First-principles data

| Formula | Symmetry | Theory | Remark | Result |
|---|---|---|---|---|
| WI4F2 | C2/m | r²SCAN+rVV10 | - | net magnetic moment 0.00 μB/formula unit |
| Sr$_2$Bi$_2$O$_7$ | Imma | PBEsol | - | total magnetic moment 0.00 μB per formula unit |
| Na$_3$Fe$_4$O$_8$ | C2/m | r²SCAN+U | the magnetic order is undecided | net moment 11.00 μB/formula unit |
| Cs$_2$Pb$_3$S$_4$ | R3 | r2SCAN | - | magnetic moment 0.00 μB/formula unit |
| CuV2O5 | Pmmn | r²SCAN+U | - | net moment per formula unit 0.00 μB |
| Na$_2$W$_2$O$_7$ (sodium ditungstate) | Cmce | r2SCAN | - | total magnetic moment 0.00 μB per formula unit |
| Cs2Te | Pnma | optB86b-vdW | - | magnetic moment 0.00 μB per formula unit |
| Li$_3$Si | Fm$\bar{3}$m | r2SCAN | - | magnetic moment per formula unit 0.00 μB |
| FeAgZn | P4/nmm | r2SCAN | - | net moment per formula unit 0.00 μB |
| Na$_8$BaO$_5$ | P$\bar{3}$m1 | r2SCAN | - | total magnetic moment 0.00 μB per formula unit |
| Ti$_5$WZn$_2$ | I4/mmm | r2SCAN | - | net magnetic moment 2.8 μB per formula unit |
| Cu2FeSnS4 | Fmm2 | WC | - | net moment per formula unit 0.00 μB |
| Tl$_3$Bi | P6$_3$/mmc | r²SCAN+rVV10 | - | magnetic moment 0.00 μB/formula unit |
| Hg$_3$(BH$_4$)$_2$Te$_2$ | C2 | r²SCANh | - | magnetic moment per formula unit 0.00 μB |
| Li2CdGeS4 | Pmn21 | r²SCANh | - | net moment per formula unit 0.00 μB |
| OsAlO$_4$ | P2$_1$/c | LDA | - | total spin moment per formula unit 0.47 μB |